Simulation summary

Within HSE06 + spin-orbit coupling, p-type conduction in La3SiN4F [Pnma] is found to have a maximum PF/τ at 300 K of 13 ×10¹⁰ W/(m K² s), a maximum PF/τ at 600 K of 23 ×10¹⁰ W/(m K² s) and a maximum PF/τ at 900 K of 27 ×10¹⁰ W/(m K² s).